calcium tartrate in C2/c, #15, N substituting for O, 8f (0.05, 0.34, 0.99) by r²SCAN+rVV10 with HSE06 band edges → zero-phonon line (ZPL) for electron capture at q = 0 3.97 eV, reorganization energy for electron capture by the q = 0 defect 1.98 eV, average phonon energy for electron capture in charge state 0 105 meV, lower bound to the Huang-Rhys S factor for electron capture at a centre in charge state 0 18.9, classical activation energy for non-radiative electron capture by a centre of charge 0 0.50 eV, luminescence peak if a centre of charge 0 captures an electron radiatively 1.99 eV
CuInTe2 in I-42d by r²SCAN+rVV10 → avg. Bader charge (Cu) 0.21 e, avg. Bader charge (In) 0.79 e, avg. Bader charge (Te) -0.50 e
YMg4Ag5 in P4/mmm by r2SCAN → elastic shear modulus 29.6 GPa, E 77.6 GPa, Poisson's ratio (μ) 0.31, mass density 6.27 g/cm³, K 68.7 GPa, AU 1.9
Ag1 Au5 in P-6m2, #187, Pt substituting for Ag, substituted fraction x = 1/4 by rSCAN (remark: doubtful) → density of electronic states g(E) within roughly 0.4 eV on either side of the Fermi level 0.326 states/eV per atom
CuBSe2(110) (I-42d) with an AgScSe2(10-12) (P-3m1) overlayer by r²SCAN+rVV10 with HSE06 band edges → valence band discontinuity ΔEv (positive if higher in AgScSe2) 0.14 eV, conduction band discontinuity ΔEc (positive if higher in AgScSe2) -0.85 eV
Sr6Si2NF in Fm-3m by r²SCAN + spin-orbit coupling (remark: The undoped crystal's own electrons and holes change the coefficient by 10 μV/K or more up to 10¹⁹ per cm³ at 600 K and up to 10¹⁹ at 900 K, and the second set's often at heavier doping and lower temperature too. Those values hang on the gap, and on giving electrons and holes the same relaxation time. r2SCAN usually makes a gap too narrow. HSE06 gives these bands a gap of 0.38 eV) → Seebeck coefficient at zero doping and T = 300 K 3 μV K⁻¹, Seebeck coefficient at zero doping and T = 600 K 54 μV K⁻¹, Seebeck coefficient at zero doping and T = 900 K 58 μV K⁻¹
calcium zirconium sulfide in Pnma, #62 by r2SCAN → dNN(Zr–S) 2.54 Å, dNN(Ca–S) 2.75 Å
Ga1 Y2 Zn5 in Cmcm, #63 by r2SCAN → computed band gap 0.00 eV